| crystal | symmetry | method | remark | result |
|---|---|---|---|---|
| BeCN2 | Cmc21 | r2SCAN+rVV10 | - | unit cell volume (32 atoms) 263.0 Å³ |
| Re-Ru-Ga compound ReRu6Ga5 | Cmmm | DFT-r2SCAN | - | cell volume 327.1 Å³; number of formula units Z 2 |
| manganese aluminum gallium boride Mn6Al2GaB6 | C2/m | DFT-PBEsol | - | cell volume 268.4 Å³; number of atoms in the cell 30 |
| copper titanium phosphide Cu2TiP2 | P-3m1 | PET-OMAD-S (machine-learned potential) | - | volume of the unit cell 69.52 Å³; number of formula units Z 1 |
| SnGe2SeTeS | Cm | DFT-r2SCAN | doubtful: it relaxed to a cell whose proportions differ from the given one's by over 8% | unit-cell volume 633.4 Å³; number of formula units Z 4; volume per atom 26.39 Å³ |
| tantalum vanadium carbide TaV5C4 | C2/m | MACE-MPA-0 (machine-learned potential) | - | unit cell volume 216.8 Å³; number of formula units Z 2 |
| GaB5As6 | Cm | MACE-MPA-0 (machine-learned potential) | - | conventional cell volume (24 atoms) 366.0 Å³ |
| fcc vanadium dihydride | - | DFT-r2SCAN | - | volume of the conventional unit cell (Z = 4) 73.41 Å³ |
| TaNbO4 | P21 | DFT-r2SCAN | - | volume of the unit cell 140.3 Å³; number of formula units Z 2 |
| AsP2SbSi2Zn2 | C2 | DFT (LDA) | - | cell volume (16 atoms) 332.3 Å³ |
| silver manganese oxide Ag2MnO3 | P41212 | r2SCAN+U | - | volume of the unit cell (48 atoms) 618.7 Å³ |
| ruthenium phosphide RuP3 | Pnma | DFT-r2SCAN | - | cell volume 249.8 Å³; number of formula units Z 4 |
| Ni-Ag compound Ni3Ag | Pm-3m | DFT-r2SCAN | - | unit cell volume 48.65 Å³; number of formula units Z 1 |
| Ir-Cu compound IrCu | P-6m2 | DFT-r2SCAN | - | volume of the conventional unit cell 26.35 Å³; number of atoms in the cell 2 |
| Sb2Se5Si | P-1 | r2SCAN+rVV10 | - | unit cell volume 444.8 Å³; number of atoms in the cell 16; volume per atom 27.80 Å³ |
| Fe2O5P | I41md | r2SCAN+U | - | volume of the unit cell (32 atoms) 360.3 Å³; volume per atom 11.26 Å³ |
| Ta-W compound Ta3W5 | Cmmm | SCAN | - | cell volume (16 atoms) 258.1 Å³ |
| zinc nickel zirconium oxide ZnNi2ZrO5 | P21/c | r2SCAN+U | - | volume of the unit cell (Z = 8) 771.8 Å³; volume per atom 10.72 Å³ |
| sodium hafnium vanadium oxide Na2HfVO4 | P4/mmm | PET-OMat-S (machine-learned potential) | - | volume of the unit cell (Z = 1) 87.28 Å³; volume per atom 10.91 Å³ |
| Ni-Cu compound Ni3Cu2 | C2/m | DFT-r2SCAN | - | unit-cell volume 434.0 Å³; number of formula units Z 8 |
| sodium lithium fluoride Na2LiF3 | Immm | DFT-PBEsol | - | unit cell volume (Z = 2) 132.1 Å³ |
| CsSbTe2 | R3m | DFT (LDA) | - | volume of the unit cell (hexagonal axes, Z = 3) 448.0 Å³; volume per atom 37.33 Å³ |
| Ge2LiO6Sc | Pmc21 | DFT-r2SCAN | - | conventional cell volume 185.6 Å³; number of formula units Z 2 |
| zinc silicon nitride | R3m | DFT (LDA) | - | unit cell volume (hexagonal axes) 122.3 Å³; number of formula units Z 3 |